SrCuNiF$_{6}$ [C2] by HLE16 (remark: other calculations of this phase find no net moment) -> magnetic moment 3.00 μB/formula unit
Mg4In2N [I41/amd] by r²SCAN -> magnetic moment 0.00 μB/formula unit